Q: What does r2SCAN meta-GGA give for rhombohedral CsInO<sub>2</sub> (cesium indium oxide) (space group R-3m, rhombohedral)?
A: The unit cell volume (hexagonal axes, 12 atoms) is 203.9 Å³.